Cu4Te4Ti (space group P-43m, cubic)
functional: DFT-HSE06
calculated Eg (direct): 1.70 eV
density: 6.17 g/cm^3

lead thiocyanate (Pb(SCN)2) (space group C2/c, monoclinic)
functional: DFT-HSE06
calculated Eg (direct): 3.56 eV

Cs4LiCl5 (space group P4/m)
functional: DFT-HSE06
calculated Eg (direct): 6.34 eV

Cs2F4Hg (space group I4/mmm, tetragonal)
functional: DFT-HSE06
calculated Eg (direct): 5.29 eV

Bi2MgTe4 (space group R-3m, rhombohedral)
functional: DFT-HSE06
calculated Eg (direct): 1.36 eV

Cl5VW (space group Cm, monoclinic)
functional: r²SCAN+U
calculated Eg (direct): 2.60 eV

Cl3InMg (space group Pnma, orthorhombic)
functional: DFT-HSE06
calculated Eg (direct): 2.69 eV

KAgNb2O6 (space group R3)
functional: DFT-HSE06
calculated Eg (direct): 3.72 eV

CuF6In (space group R-3, rhombohedral)
functional: DFT-r2SCAN
calculated Eg (direct): 2.16 eV

Y2O2(SO4) (space group I-42m)
functional: DFT-HSE06
calculated Eg (direct): 7.21 eV

CuLiSe4Y2 (space group P3m1, trigonal)
functional: DFT-HSE06
calculated Eg (direct): 2.75 eV

uranyl bromide (UO2Br2) (space group I4/mmm, tetragonal)
functional: DFT-HSE06
calculated Eg (direct): 2.54 eV

BiLiO6Te (space group R3, rhombohedral)
functional: DFT-HSE06
calculated Eg (direct): 2.83 eV

RbLa(CO3)2 (space group R-3m)
functional: DFT-r2SCAN
calculated Eg (direct): 4.54 eV

AsNaZn (space group P4/nmm, tetragonal)
functional: DFT-HSE06
calculated Eg (direct): 1.28 eV

RbNaTeCl6 (space group P312)
functional: DFT-HSE06
calculated Eg (direct): 3.92 eV